Compound & Space group & Case & Functional & Result \\
\hline
IrF3 & R-3c & at 300 K & r²SCAN & lattice thermal conductivity along the a axis within a single 100 nm grain 14 W m-1 K-1; phonon thermal conductivity in the b direction inside one 100 nm grain 14 W m-1 K-1; lattice thermal conductivity κL of an individual 100 nm crystallite along the c axis 20 W m-1 K-1 \\
orthorhombic La2PtO4 & Cmce & 300 K & r²SCAN & lattice thermal conductivity along the a axis within a single 100 nm grain 2.5 W m-1 K-1; phonon thermal conductivity in the b direction inside one 100 nm grain 7.0 W m-1 K-1; lattice thermal conductivity κL of an individual 100 nm crystallite along the c axis 7.6 W m-1 K-1 \\
monoclinic LaCu2O4 & C2/c & 600 K & r²SCAN & lattice thermal conductivity along the a axis within a single 100 nm grain 4.0 W m-1 K-1; phonon thermal conductivity in the b direction inside one 100 nm grain 4.7 W m-1 K-1; lattice thermal conductivity κL of an individual 100 nm crystallite along the c axis 4.0 W m-1 K-1 \\
FeTiSbO6 & P42nm & at 300 K & r2SCAN+U & lattice thermal conductivity along the a axis within a single 100 nm grain 8.6 W m-1 K-1; phonon thermal conductivity in the b direction inside one 100 nm grain 8.6 W m-1 K-1; lattice thermal conductivity κL of an individual 100 nm crystallite along the c axis 8.3 W m-1 K-1 \\
SrNi(SO4)2 & R-3 & at 600 K & r2SCAN+U & lattice thermal conductivity along the a axis within a single 100 nm grain 1.5 W m-1 K-1; phonon thermal conductivity in the b direction inside one 100 nm grain 1.5 W m-1 K-1; lattice thermal conductivity κL of an individual 100 nm crystallite along the c axis 1.0 W m-1 K-1 \\
monoclinic ZnTi(BO3)2 & P2_1/c & 300 K & r²SCAN & lattice thermal conductivity along the a axis within a single 100 nm grain 2.9 W m-1 K-1; phonon thermal conductivity in the b direction inside one 100 nm grain 2.6 W m-1 K-1; lattice thermal conductivity κL of an individual 100 nm crystallite along the c axis 3.0 W m-1 K-1 \\
orthorhombic LaMg2VN4 & Pmn2_1 & 600 K & r²SCAN & lattice thermal conductivity along the a axis within a single 100 nm grain 3.5 W m-1 K-1; phonon thermal conductivity in the b direction inside one 100 nm grain 1.9 W m-1 K-1; lattice thermal conductivity κL of an individual 100 nm crystallite along the c axis 2.8 W m-1 K-1 \\
MnTi2SbO8 & Cmmm & at 600 K & r2SCAN+U & lattice thermal conductivity along the a axis within a single 100 nm grain 4.2 W m-1 K-1; phonon thermal conductivity in the b direction inside one 100 nm grain 3.4 W m-1 K-1; lattice thermal conductivity κL of an individual 100 nm crystallite along the c axis 5.5 W m-1 K-1 \\
gamma-Y2Si2O7 & - & 600 K & r²SCAN & lattice thermal conductivity along the a axis within a single 100 nm grain 2.4 W m-1 K-1; phonon thermal conductivity in the b direction inside one 100 nm grain 2.5 W m-1 K-1; lattice thermal conductivity κL of an individual 100 nm crystallite along the c axis 2.7 W m-1 K-1 \\
triclinic GeTeSe & P1 & 600 K & r2SCAN+rVV10 & lattice thermal conductivity along the a axis within a single 100 nm grain 1.9 W m-1 K-1; phonon thermal conductivity in the b direction inside one 100 nm grain 0.65 W m-1 K-1; lattice thermal conductivity κL of an individual 100 nm crystallite along the c axis 0.33 W m-1 K-1 \\
K3Y(BO3)2 & Pnnm & at 300 K & r²SCAN & phonon thermal conductivity in the b direction inside one 100 nm grain 1.1 W m-1 K-1 \\
rhombohedral Ba2AgP & R-3m & 300 K & r2SCAN+rVV10 & lattice thermal conductivity along the a axis within a single 100 nm grain 1.0 W m-1 K-1; phonon thermal conductivity in the b direction inside one 100 nm grain 1.0 W m-1 K-1; lattice thermal conductivity κL of an individual 100 nm crystallite along the c axis 0.78 W m-1 K-1 \\
orthorhombic BaSm2S4 & Pnma & 300 K & r2SCAN+rVV10 & lattice thermal conductivity along the a axis within a single 100 nm grain 1.2 W m-1 K-1; phonon thermal conductivity in the b direction inside one 100 nm grain 3.0 W m-1 K-1; lattice thermal conductivity κL of an individual 100 nm crystallite along the c axis 1.4 W m-1 K-1 \\
tetragonal Si2BAs & I-42d & 600 K & r²SCAN & lattice thermal conductivity along the a axis within a single 100 nm grain 15 W m-1 K-1; phonon thermal conductivity in the b direction inside one 100 nm grain 15 W m-1 K-1; lattice thermal conductivity κL of an individual 100 nm crystallite along the c axis 13 W m-1 K-1 \\
MnOF & C2/m & at 600 K & r2SCAN+U & lattice thermal conductivity along the a axis within a single 100 nm grain 2.2 W m-1 K-1; phonon thermal conductivity in the b direction inside one 100 nm grain 7.2 W m-1 K-1; lattice thermal conductivity κL of an individual 100 nm crystallite along the c axis 8.6 W m-1 K-1 \\
trigonal CdSb2O6 & P-31m & 600 K & r²SCAN & lattice thermal conductivity along the a axis within a single 100 nm grain 4.3 W m-1 K-1; phonon thermal conductivity in the b direction inside one 100 nm grain 4.3 W m-1 K-1; lattice thermal conductivity κL of an individual 100 nm crystallite along the c axis 2.3 W m-1 K-1 \\
Cd3BeTe4 & I-42m & at 300 K & r2SCAN+rVV10 & lattice thermal conductivity along the a axis within a single 100 nm grain 2.2 W m-1 K-1; phonon thermal conductivity in the b direction inside one 100 nm grain 2.2 W m-1 K-1; lattice thermal conductivity κL of an individual 100 nm crystallite along the c axis 1.7 W m-1 K-1 \\
EuBi2O4Br & P4/mmm & at 600 K & r²SCAN & lattice thermal conductivity along the a axis within a single 100 nm grain 4.0 W m-1 K-1; phonon thermal conductivity in the b direction inside one 100 nm grain 4.0 W m-1 K-1; lattice thermal conductivity κL of an individual 100 nm crystallite along the c axis 0.62 W m-1 K-1 \\
orthorhombic Cu2HgGeSe2S2 & Fmm2 & 300 K & r²SCAN & lattice thermal conductivity along the a axis within a single 100 nm grain 1.0 W m-1 K-1; phonon thermal conductivity in the b direction inside one 100 nm grain 1.1 W m-1 K-1; lattice thermal conductivity κL of an individual 100 nm crystallite along the c axis 0.73 W m-1 K-1 \\
orthorhombic AgHf2TeO8 & Cmmm & 600 K & r²SCAN & lattice thermal conductivity along the a axis within a single 100 nm grain 5.0 W m-1 K-1; phonon thermal conductivity in the b direction inside one 100 nm grain 5.2 W m-1 K-1; lattice thermal conductivity κL of an individual 100 nm crystallite along the c axis 4.7 W m-1 K-1 \\
rhombohedral Rb6OBr4 & R-3c & 300 K & r2SCAN+rVV10 & lattice thermal conductivity along the a axis within a single 100 nm grain 0.30 W m-1 K-1; phonon thermal conductivity in the b direction inside one 100 nm grain 0.30 W m-1 K-1; lattice thermal conductivity κL of an individual 100 nm crystallite along the c axis 0.50 W m-1 K-1 \\
triclinic CoVO3 & P-1 & 300 K & r2SCAN+U & lattice thermal conductivity along the a axis within a single 100 nm grain 6.9 W m-1 K-1; phonon thermal conductivity in the b direction inside one 100 nm grain 6.6 W m-1 K-1; lattice thermal conductivity κL of an individual 100 nm crystallite along the c axis 5.9 W m-1 K-1 \\
rhombohedral Cu3TaTe3Se & R3m & 300 K & r2SCAN+rVV10 & lattice thermal conductivity along the a axis within a single 100 nm grain 2.5 W m-1 K-1; phonon thermal conductivity in the b direction inside one 100 nm grain 2.5 W m-1 K-1; lattice thermal conductivity κL of an individual 100 nm crystallite along the c axis 2.5 W m-1 K-1 \\
rutile-type PdF2 & - & 300 K & r²SCAN & lattice thermal conductivity along the a axis within a single 100 nm grain 6.5 W m-1 K-1; phonon thermal conductivity in the b direction inside one 100 nm grain 6.5 W m-1 K-1; lattice thermal conductivity κL of an individual 100 nm crystallite along the c axis 10 W m-1 K-1 \\
monoclinic Ca2ScTaO6 & P2_1/m & 300 K & r²SCAN & lattice thermal conductivity along the a axis within a single 100 nm grain 2.9 W m-1 K-1; phonon thermal conductivity in the b direction inside one 100 nm grain 4.0 W m-1 K-1; lattice thermal conductivity κL of an individual 100 nm crystallite along the c axis 2.9 W m-1 K-1 \\
La2Hf2O5Se2 & I4/mmm & at 300 K & r²SCAN & lattice thermal conductivity along the a axis within a single 100 nm grain 6.8 W m-1 K-1; phonon thermal conductivity in the b direction inside one 100 nm grain 6.8 W m-1 K-1; lattice thermal conductivity κL of an individual 100 nm crystallite along the c axis 1.5 W m-1 K-1 \\
YBiTe3 & P21/m & at 600 K & r2SCAN+rVV10 & lattice thermal conductivity along the a axis within a single 100 nm grain 0.40 W m-1 K-1; phonon thermal conductivity in the b direction inside one 100 nm grain 0.83 W m-1 K-1; lattice thermal conductivity κL of an individual 100 nm crystallite along the c axis 0.42 W m-1 K-1 \\
monoclinic Ba3SrMg2Si4O14 & Cm & 300 K & r²SCAN & lattice thermal conductivity along the a axis within a single 100 nm grain 2.2 W m-1 K-1; phonon thermal conductivity in the b direction inside one 100 nm grain 2.2 W m-1 K-1; lattice thermal conductivity κL of an individual 100 nm crystallite along the c axis 1.5 W m-1 K-1 \\
orthorhombic Sr2PtH6 & Cmce & 300 K & r²SCAN & lattice thermal conductivity along the a axis within a single 100 nm grain 1.5 W m-1 K-1; phonon thermal conductivity in the b direction inside one 100 nm grain 1.9 W m-1 K-1; lattice thermal conductivity κL of an individual 100 nm crystallite along the c axis 2.0 W m-1 K-1 \\
CaFe2O4-type BaHo2O4 & - & 600 K & r²SCAN & lattice thermal conductivity along the a axis within a single 100 nm grain 1.9 W m-1 K-1; phonon thermal conductivity in the b direction inside one 100 nm grain 4.0 W m-1 K-1; lattice thermal conductivity κL of an individual 100 nm crystallite along the c axis 1.8 W m-1 K-1 \\
orthorhombic Sr3Te2Se & Immm & 300 K & r2SCAN+rVV10 & lattice thermal conductivity along the a axis within a single 100 nm grain 4.1 W m-1 K-1; phonon thermal conductivity in the b direction inside one 100 nm grain 4.6 W m-1 K-1; lattice thermal conductivity κL of an individual 100 nm crystallite along the c axis 3.6 W m-1 K-1 \\
orthorhombic GaTaO4 & Pna2_1 & 600 K & r²SCAN & lattice thermal conductivity along the a axis within a single 100 nm grain 1.8 W m-1 K-1; phonon thermal conductivity in the b direction inside one 100 nm grain 2.3 W m-1 K-1; lattice thermal conductivity κL of an individual 100 nm crystallite along the c axis 2.6 W m-1 K-1 \\